First-principles data

Calculations on Vac_O in Rb₂K₂OI₂ (I4/mmm) (in the growth that favours it most) with r²SCAN+rVV10 with HSE06 band edges (remark: further charges may be stable) yield a formation energy (charge +2, Fermi level at VBM) of -1.60 eV, a formation energy (charge +1, Fermi level at VBM) of -1.15 eV and a formation energy (charge 0, Fermi level at VBM) of 1.00 eV. Calculations on Vac_Lu in Lu₂Mo₃O₁₂ (Pbcn) (in the growth that favours it most) with r²SCAN with HSE06 band edges yield a formation energy (charge +3, Fermi level at VBM) of 3.35 eV, a formation energy (charge +2, Fermi level at VBM) of 2.56 eV, a formation energy (charge +1, Fermi level at VBM) of 4.43 eV, a formation energy (charge 0, Fermi level at VBM) of 6.21 eV, a formation energy (charge -2, Fermi level at VBM) of 11.22 eV and a formation energy (charge -3, Fermi level at VBM) of 13.99 eV.